Computed values

Crystal; Symmetry; Functional; Result
yttrium iron boride (Y3Fe13B2); P6/mmm, hexagonal; r²SCAN; "energy above hull (E_hull) 28 meV/atom; crystal binding energy relative to isolated atoms 4.85 eV atom⁻¹; N(E_F) 0.41 per eV per atom; unenhanced Sommerfeld coefficient γ 17.6 mJ/(mol K²); volumetric mass density 6.83 g/cm^3"
Pb2PdUS5; Cmc21; r²SCAN; "energy above hull (E_hull) 99 meV/atom; crystal binding energy relative to isolated atoms 4.24 eV atom⁻¹; N(E_F) 0.21 per eV per atom; unenhanced Sommerfeld coefficient γ 4.32 mJ/(mol K²); volumetric mass density 6.96 g/cm^3"
calcium palladium platinum germanide (CaPdPtGe2); P4/nmm, tetragonal; r²SCAN; "energy above hull (E_hull) 0.0 meV/atom; crystal binding energy relative to isolated atoms 4.72 eV atom⁻¹; N(E_F) 0.43 per eV per atom; unenhanced Sommerfeld coefficient γ 5.05 mJ/(mol K²); volumetric mass density 8.60 g/cm^3; DFT+SOC formation energy -0.785 eV atom⁻¹"
Sc-Mg-Pt-In compound Sc5Mg2Pt2In; P4/mbm, tetragonal; r²SCAN; "energy above hull (E_hull) 65 meV/atom; crystal binding energy relative to isolated atoms 4.42 eV atom⁻¹; N(E_F) 0.73 per eV per atom; unenhanced Sommerfeld coefficient γ 17.2 mJ/(mol K²); volumetric mass density 5.74 g/cm^3; DFT+SOC formation energy -0.682 eV atom⁻¹"
BaPt3GeSb; Cmcm, orthorhombic; r²SCAN; "energy above hull (E_hull) 91 meV/atom; crystal binding energy relative to isolated atoms 4.95 eV atom⁻¹; N(E_F) 0.37 per eV per atom; unenhanced Sommerfeld coefficient γ 5.22 mJ/(mol K²); volumetric mass density 10.13 g/cm^3; DFT+SOC formation energy -0.648 eV atom⁻¹"
Y-Pt-Al compound YPt2Al9; I41/amd, tetragonal; r²SCAN; "energy above hull (E_hull) 133 meV/atom; crystal binding energy relative to isolated atoms 4.55 eV atom⁻¹; N(E_F) 0.37 per eV per atom; unenhanced Sommerfeld coefficient γ 10.3 mJ/(mol K²); volumetric mass density 6.00 g/cm^3; DFT+SOC formation energy -0.559 eV atom⁻¹"
Au-Al compound Au3Al; Immm, orthorhombic; r²SCAN; "energy above hull (E_hull) 37 meV/atom; crystal binding energy relative to isolated atoms 3.68 eV atom⁻¹; N(E_F) 0.22 per eV per atom; unenhanced Sommerfeld coefficient γ 2.08 mJ/(mol K²); volumetric mass density 15.21 g/cm^3; DFT+SOC formation energy -0.232 eV atom⁻¹"
Zr-Ni-Al compound ZrNi2Al3; P6/mmm, hexagonal; r²SCAN; "energy above hull (E_hull) 56 meV/atom; crystal binding energy relative to isolated atoms 4.92 eV atom⁻¹; N(E_F) 0.39 per eV per atom; unenhanced Sommerfeld coefficient γ 5.46 mJ/(mol K²); volumetric mass density 5.50 g/cm^3"